Calculated properties

Q: What does r²SCAN give for Li1 Lu1 Na1 S4 Sb1 in P2/m?
A: The effective mass of electrons is 0.43 m₀.

Q: What does OFR2 give for C6H9N3S2 in P21 ((001) plane strained biaxially by -3%)?
A: The effective mass of electrons is 2.26 m₀.

Task: estimate the GGA-PBEsol result for Ca1 F6 Pb2 in Immm.
Answer: effective mass of electrons 0.74 m₀

Q: What does r2SCAN+U give for Ba3 Mn2 Nb1 O9 in C2/m?
A: The effective mass of electrons is 1.10 m₀.

Task: estimate the r²SCAN result for ilmenite-type lithium tantalate.
Answer: effective mass of electrons 4.10 m₀

Task: estimate the GGA-PBEsol result for Cl8 Pb1 Sr1 Zn2 in I-4 (remark: doubtful).
Answer: effective mass of electrons 1.10 m₀

Task: estimate the r2SCAN+rVV10 result for C11H8Cl2N2OZn in C2/c.
Answer: effective mass of electrons 6.10 m₀

Q: What does r2SCAN+rVV10 give for Br8 Ca4 Hg1 in C2/m?
A: The effective mass of electrons is 1.10 m₀.

Task: estimate the r2SCAN+rVV10 result for vacancy-ordered double perovskite cesium tellurium bromide.
Answer: effective mass of electrons 0.43 m₀

Task: estimate the r2SCAN+D3(BJ) result for ruthenium tetroxide (RuO4) in C2/c.
Answer: effective mass of electrons 2.37 m₀

Q: What does r²SCAN give for GdTbZn2As2O2 in P4mm?
A: The effective mass of electrons is 0.37 m₀.

Task: estimate the r2SCAN+D3(BJ)-ATM result for Hg2 Mg1 Se4 Zn1 in R3m.
Answer: effective mass of electrons 0.06 m₀